First-principles data

Formula, Symmetry, System, Method, Remark, Result
K3CoCl5, #140, -, r2SCAN+U+rVV10, -, energy offset ΔE to the next same-spin valence band 0.05 eV
phosphorus atom replacing silicon at the interface between Ti(0001) and the 4H-SiC(0001) substrate, -, 3.05×10¹⁴/cm², r2SCAN, a lone dopant may differ; an idealized interface; this method failed its lab check on Si and Ge, ΔΦBn (doped − undoped) -0.34 eV
"amorphous Si-Al-O-N (cation ratio Si:Al = 70:30, N/(N+O) = 0.63)", -, -, r2SCAN, a learned potential made the glass, DC dielectric constant 8.459
FeP2O7, #2, -, HSE06, -, theoretical min. direct gap 1.98 eV
MgLaNi4, F-43m, -, PBEsol, -, atomic volume 14.5 Å³/atom
K2Li3I5, #12, -, r2SCAN+rVV10, -, average atomic basin volume of potassium from Bader analysis 22.6 Å3; average atomic basin volume of lithium from Bader analysis 4.2 Å3; average atomic basin volume of iodine from Bader analysis 55.7 Å3
PtSeS, #166, -, r2SCAN+rVV10, -, electron effective mass 0.48 m₀
Zr2NbRu5Si2, #127, -, r2SCAN, -, Zr-4d N(EF) per eV per Zr atom 0.53; Nb-4d N(EF) per eV per Nb atom 0.21; Ru-4d N(EF) per eV per Ru atom 0.55; Si-3p N(EF) per eV per Si atom 0.088
MnBe2, #194, -, r2SCAN, -, per-atom electron population of the occupied Mn(3d) states 5.6; occupied Mn 3d band centre relative to EF -2.83 eV
"amorphous Al-Hf-O-N (cation ratio Al:Hf = 80:20, N/(N+O) = 0.5)", -, -, r2SCAN+rVV10, a learned potential made the glass; this method failed its lab check; its conductivities tend to be low, harmonic (Allen-Feldman) thermal conductivity at 600 K 1.31 W/mK
Nb3Al2C, #213, B_i defect, r2SCAN, -, interstitial boron binding energy -1.32 eV; V(host + one B atom) − V(host) 7.5 Å3; change in total magnetization of the cell upon insertion of one B atom 0.00 μ_B
IrPt3Sn4, P2/m, -, r2SCAN, -, absorptive part of the interband relative permittivity at 0.5 eV 33; absorptive part of the interband relative permittivity at 0.75 eV 14; absorptive part of the interband relative permittivity at 1 eV 12; absorptive part of the interband relative permittivity at 1.25 eV 18; absorptive part of the interband relative permittivity at 1.5 eV 22; absorptive part of the interband relative permittivity at 2 eV 10
CuHg2AlS4, #82, "Cu_Al defect, in the growth environment that most promotes this defect", r2SCAN with HSE06 band edges, -, defect formation energy at the valence band maximum (q = -2) 2.42 eV
HfZrGeC, #187, -, r2SCAN, -, bulk modulus 159 GPa
NdRh2Al10, #63, -, r2SCAN, -, product of bulk resistivity and electron mean free path 30.1 10⁻¹⁶ Ω m²; ρλ along the best axis 22.6 10⁻¹⁶ Ω m²; ρ0λ along the worst transport axis 39.0 10⁻¹⁶ Ω m²; majority-minus-minority spin polarisation of the current 0.00 %
Ca2Ag2Zn15, R-3m, -, r2SCAN, -, theoretical bandgap 0.00 eV